DFT results

Compound  Space group  Functional  Result
ZnFe7C  No. 119  r²SCAN  cell volume V (18 atoms) 204.7 Å³
GaCa3O  No. 221  r2SCAN+rVV10  conventional cell volume (5 atoms) 108.3 Å³; volume per atom 21.65 Å³
ScAsSe2Te  R3m  PBE+D3(BJ)  unit cell volume (hexagonal axes) 359.8 Å³; number of formula units Z 3; volume per atom 23.99 Å³
CuYBa2O5  No. 63  r²SCAN  unit cell volume 582.8 Å³; number of formula units Z 4